Simulation summary

compound; space group; functional; result
In6As5N; P31m; GFN1-xTB (tight binding); "unit-cell volume 306.3 Å³; number of formula units Z 1"
TlGaCl6; C2; r²SCAN+D3(BJ); "unit-cell volume 407.4 Å³; number of atoms in the cell 16"
Al4CO4; Cmc2_1; SCAN; "unit-cell volume 442.8 Å³; number of atoms in the cell 36"
La6Al3GaGe2; C2; PBEsol; unit-cell volume (24 atoms) 647.5 Å³
GaInAsSb; P3m1; SevenNet-0 (machine-learned potential); unit-cell volume (12 atoms) 357.7 Å³
Cs4Cu2Fe4O9; P-1; r²SCAN+rVV10; "unit-cell volume 354.7 Å³; number of formula units Z 1; volume per atom 18.67 Å³"
Hf3ZrIr4As4; P-43m; r²SCAN0; "unit-cell volume 223.5 Å³; number of formula units Z 1; volume per atom 18.62 Å³"
LaAuZn2Si; Imm2; PBEsol; "unit-cell volume 188.2 Å³; number of formula units Z 2; volume per atom 18.82 Å³"